{"formula": "rhombohedral FHoO", "case": "temperature: 300", "xc": "PBEsol", "κL along the c axis at 300 K from the phonon BTE with PBEsol [W/m·K]": 4.45}
{"formula": "AgLiSe2Tl2", "sg": "#72", "xc": "r2SCAN+rVV10 shifted to the HSE06 gap", "theoretical absorption onset relative to the band gap [eV]": 0.70, "energy at which direct absorption first reaches 10 per micrometre [eV]": 2.06, "linear absorption coefficient (direct transitions, 589 nm) [per μm]": 14, "photovoltaic efficiency limit of a 0.5 μm film from direct optical transitions [%]": 15.8}
{"formula": "GdGe2IrRu", "sg": "#119", "xc": "r2SCAN", "distance between the nearest iridium and germanium atoms [Å]": 2.44, "distance between the nearest ruthenium and germanium atoms [Å]": 2.44, "distance between the nearest gadolinium and germanium atoms [Å]": 3.23}
{"formula": "Ca2ZnBi2", "sg": "P21/c", "xc": "r2SCAN+rVV10", "hole effective mass along the b axis [m0]": 0.18, "hole band mass in a direction inclined at 13° to [001] [m0]": 0.28, "mh* (13° from a*) [m0]": 0.40}
{"formula": "Sb2SeTe2", "sg": "#2", "case": "Cl atom occupying a Se lattice site (6-fold site), 1/6 substitution", "xc": "rVV10", "lattice parameter a [Å]": 4.348, "unit-cell edge length b [Å]": 11.23, "c-axis length [Å]": 11.41, "⟨dNN⟩ (dopant site, 6-fold coordination) [Å]": 3.193, "change in cell volume per atom [%]": 0.641}
{"formula": "Ni8PdPt6", "sg": "C2/m", "xc": "r2SCAN+SOC", "magnetocrystalline anisotropy constant [MJ/m³]": 3.89, "E_MCA [meV per magnetic atom]": 0.59, "anisotropy field Ba [T]": 17, "κ (magnetic hardness)": 3.89, "theoretical (BH)_max [kJ/m³]": 64, "spin magnetization [T]": 0.57}
{"formula": "Li(H2SeO3)(HSeO3)", "sg": "Pc", "xc": "rVV10", "formation energy [eV atom⁻¹]": -1.1, "experimental value": "formation enthalpy = -1371.7 kJ/mol (single crystal, 298.15 K, solution calorimetry)"}
{"formula": "Ba3Cl3F6In", "sg": "#176", "xc": "r2SCAN", "ωLO,max [1/cm]": 452}
{"formula": "C8H6N2O", "sg": "P21/c", "xc": "r2SCAN+rVV10 shifted to the HSE06 gap", "589 nm refractive index along an indicatrix axis inclined at 25° to a": 1.58, "RI at 589 nm (along b)": 2.01, "refractive index (589 nm, 23° from c)": 2.20}
{"formula": "Cl3FPu2", "sg": "#12", "xc": "r2SCAN+U", "V/N [Å3/atom]": 26}
{"formula": "Fe8Pt", "sg": "#139", "xc": "r2SCAN", "D_calc [g/cm^3]": 9.67, "formation energy with respect to competing phases [meV/atom]": 11, "crystal binding energy relative to isolated atoms [eV atom⁻¹]": 4.89, "DOS(EF) [per eV per atom]": 0.45}
{"formula": "CeI2O2Y", "sg": "#99", "xc": "r2SCAN+rVV10", "E above hull [meV/atom]": 14, "crystal binding energy relative to isolated atoms [eV atom⁻¹]": 5.89, "D_calc [g/cm^3]": 5.78, "formation enthalpy with spin-orbit coupling [eV atom⁻¹]": -2.996}
{"formula": "CaVO3", "sg": "C2/m", "xc": "r2SCAN", "site-resolved magnetic moment (V) [Bohr magnetons]": 0.81}
{"formula": "cubic BaF2", "xc": "r2SCAN", "B/G": 2.38, "P-wave velocity VP [km/s]": 4.41, "transverse wave speed cT [km/s]": 2.29, "average sound speed v_avg [km/s]": 2.56, "Debye temperature [K]": 282, "minimum lattice thermal conductivity [W/m·K]": 0.68, "experimental value": "longitudinal speed of sound = 4.342 km/s (fluorite, 298 K, Hill average, pulse superposition), transverse speed of sound = 2.28 km/s (fluorite, polycrystal), Debye temperature = 286 K (fluorite, low-temperature limit)"}
{"formula": "AsPRu", "sg": "#31", "xc": "r2SCAN+SOC", "remark": "The undoped crystal's own electrons and holes change the coefficient by 10 μV/K or more up to 10¹⁹ per cm³ at 600 K and up to 10²⁰ at 900 K, and the second set's often at heavier doping and lower temperature too. Those values hang on the gap, and on giving electrons and holes the same relaxation time. r2SCAN usually makes a gap too narrow. HSE06 gives these bands a gap of 0.95 eV", "intrinsic c-axis conductivity normalised by the relaxation time τ at 300 K [×10¹⁸ per Ω m s]": 0.00039, "intrinsic c-axis conductivity normalised by the relaxation time τ at 600 K [×10¹⁸ per Ω m s]": 0.11, "intrinsic c-axis conductivity normalised by the relaxation time τ at 900 K [×10¹⁸ per Ω m s]": 0.91}
{"formula": "EuKO3Pd", "sg": "#12", "xc": "r2SCAN", "conduction-band effective mass [m0]": 15.00}
{"formula": "Ba5SrS6", "sg": "C2/m", "xc": "r2SCAN+rVV10", "rigidity modulus [GPa]": 27.6, "Young's modulus [GPa]": 69.4, "Poisson's ratio": 0.26, "D_calc [g/cm^3]": 4.22, "B [GPa]": 47.6, "AU": 0.90}
{"formula": "I4Li2Sr(100) slab", "sg": "#12", "xc": "r2SCAN+rVV10", "E_vac − E_VBM [eV]": 7.0}
{"formula": "MgSn4", "sg": "#14", "xc": "r2SCAN", "ratio of absorption cross-section to particle volume for a small sphere suspended in water at wavelengths of 400 to 700 nm [μm²/μm³]": 12, "ratio of absorption cross-section to particle volume for a small sphere suspended in water at wavelengths of 700 to 1350 nm [μm²/μm³]": 3.0}
{"formula": "F2I2O6Sn", "case": "P atom occupying an O lattice site (site 1 of 3) in a sheet, 1/18 substitution", "xc": "WC", "remark": "doubtful", "electron affinity (EA) [eV]": 5.1}
{"formula": "GaAs0.25P0.75/In0.25Al0.75P heterojunction, pseudomorphic on AlAs0.4375P0.5625(001)", "xc": "HSE06+SOC", "CBO (In0.25Al0.75P relative to GaAs0.25P0.75) [eV]": -0.312, "VBO (GaAs0.25P0.75 relative to In0.25Al0.75P) [eV]": 0.581, "theoretical band gap Eg of GaAs0.25P0.75 [eV]": 1.932, "theoretical band gap Eg of In0.25Al0.75P [eV]": 2.200}
{"formula": "Hf2PtS4Te2", "sg": "#156", "xc": "rev-vdW-DF2", "formation energy [eV atom⁻¹]": -1.1}
{"formula": "BaCu2Se4Sn", "sg": "#40", "xc": "r2SCAN", "remark": "no self-trapped carrier was found", "EST(h⁺) [eV]": 0.00}
{"formula": "MoS8Sn2Zr", "sg": "#12", "xc": "r2SCAN", "average Zr-site bond length (6 nearest neighbors) [Å]": 2.574}
{"formula": "F6LiPbTi", "sg": "#9", "xc": "r2SCAN+U", "magnetic moment [Bohr magnetons per atom]": 0.1}
{"formula": "stibioclaudetite (AsO3Sb)", "xc": "HSE06", "theoretical minimum direct band gap [eV]": 4.59, "bandgap calculated with spin–orbit coupling (SOC) [eV]": 4.47, "theoretical Eg^dir (with SOC) [eV]": 4.56}
{"formula": "Bi2CuSc", "sg": "#129", "xc": "r2SCAN", "lightness (L*)": 82, "a* coordinate in CIELAB color space": 1, "b* value": 0.00, "chroma C*": 1}
{"formula": "SeO3", "sg": "P-421c", "xc": "r2SCAN", "photon energy at which the absorption coefficient reaches 10 μm⁻¹ [eV]": 3.912, "reflectance R at λ = 589 nm [%]": 11.19, "refractive index at 589 nm": 2.005, "589 nm extinction coefficient": 0.000, "refractive index at 193 nm": 1.974, "193 nm extinction coefficient": 0.366}
{"formula": "Mg3Y", "sg": "#221", "xc": "HSEsol", "min. optical phonon freq. at Γ (imag. as negative) [1/cm]": 162.0}
{"formula": "Si", "sg": "#206", "case": "external pressure of 3 GPa", "xc": "r2SCAN", "remark": "without LO-TO splitting", "highest Γ-point phonon frequency [1/cm]": 478, "experimental value": "Si (diamond, Fd-3m) at ambient pressure: highest zone-centre phonon = 521 cm⁻¹ (Raman scattering)"}
{"formula": "Ir2Ni2Rh", "sg": "#71", "xc": "r2SCAN", "V/N [Å3/atom]": 13}
{"formula": "Cu2MgSiTe4", "sg": "#7", "xc": "r2SCAN+rVV10", "V/N [Å3/atom]": 27}